With r2SCAN, we obtain for Ti6PdPt in Pm-3 a mean Bader basin volume V_Bader of Ti of 12.5 Å^3, a mean Bader basin volume V_Bader of Pd of 25.4 Å^3 and a mean Bader basin volume V_Bader of Pt of 27.9 Å^3. With r2SCAN, we obtain for AgCa2Ge in Fm-3m a mean Bader basin volume V_Bader of Ca of 14.4 Å^3, a mean Bader basin volume V_Bader of Ag of 30.5 Å^3 and a mean Bader basin volume V_Bader of Ge of 36.6 Å^3. With r2SCAN, we obtain for Bi2Pd7SrP2 in C2/m a mean Bader basin volume V_Bader of Sr of 18.9 Å^3, a mean Bader basin volume V_Bader of Pd of 19.8 Å^3, a mean Bader basin volume V_Bader of Bi of 23.9 Å^3 and a mean Bader basin volume V_Bader of P of 15.4 Å^3. Calculations on Ge2IrTe2Se2 in C2/m with r2SCAN+rVV10 yield a mean Bader basin volume V_Bader of Ge of 17.4 Å^3, a mean Bader basin volume V_Bader of Ir of 20.4 Å^3, a mean Bader basin volume V_Bader of Te of 28.7 Å^3 and a mean Bader basin volume V_Bader of Se of 28.4 Å^3.